TaCu3Po4 (space group P-43m), temperature: 900, bands: hse06, carriers: electrons, doping: 19 | AMSET without the carriers' screening of phonons (r²SCAN's bands fitted to HSE06's, with spin-orbit coupling) | AMSET thermopower at n = 10¹⁹ cm⁻³ and T = 900 K -542 μV/K | n-type PF_max at 900 K calculated with AMSET 42.9 μW/(cm K²) | AMSET-calculated best-axis power factor (PF) at 900 K, maximized over electron concentration 42.9 μW/(cm K²) | AMSET n-type PF_best/PF_worst at 900 K and the optimal doping for the best axis 1.0 | ZT at optimal n-type doping (T = 900 K, assumed κL) 2.23